DFT results

Q: What does r²SCAN+rVV10 give for Ca2IrZn in R3m?
A: The formation energy relative to the convex hull is 72 meV/atom, the atomization energy per atom is 3.75 eV/atom, the N(EF) is 0.65 per eV per atom, the γ_band is 6.08 mJ/(mol K²), the ρ is 5.10 g/cm^3 and the formation energy per atom including spin-orbit coupling is -0.302 eV/atom.

Q: What does r²SCAN+rVV10 give for BaMg2Sb2 in P-3m1?
A: The vib. entropy (50 K) is 27.0 J/(mol K), the vib. entropy (100 K) is 75.0 J/(mol K), the vib. entropy (200 K) is 145.5 J/(mol K), the vib. entropy (298 K) is 192.0 J/(mol K), the vib. entropy (600 K) is 277.0 J/(mol K) and the vib. entropy (1000 K) is 340.0 J/(mol K).

Task: estimate the r²SCAN+rVV10 result for Ba5AuI5 in C2/m.
Answer: constant-volume heat capacity at 50 K 199 J/(mol K), constant-volume heat capacity at 100 K 252 J/(mol K), constant-volume heat capacity at 200 K 268 J/(mol K), constant-volume heat capacity at 298 K 272 J/(mol K), constant-volume heat capacity at 600 K 274 J/(mol K) and constant-volume heat capacity at 1000 K 274 J/(mol K)

Task: estimate the r²SCAN+rVV10 result for Y2ZnSb4 in P-4m2.
Answer: formation energy relative to the convex hull 28 meV/atom, atomization energy per atom 3.88 eV/atom, N(EF) 0.30 per eV per atom, γ_band 4.97 mJ/(mol K²), ρ 6.66 g/cm^3 and formation energy per atom including spin-orbit coupling -0.801 eV/atom